* orthorhombic TlSnNb2S4 [No. 25]: r2SCAN+rVV10 conventional cell volume (8 atoms) 170.5 Å³
* trigonal La2HfO4 [No. 156]: r2SCAN meta-GGA unit cell volume (56 atoms) 975.5 Å³
* tetragonal La2AuAl7 [No. 99]: vdW-DF-C09 unit cell volume (Z = 1) 208.7 Å³, volume per atom 20.87 Å³
* WTa2Al [P42/mmc]: r2SCAN+SOC volume of the conventional unit cell (8 atoms) 132.8 Å³, volume per atom 16.60 Å³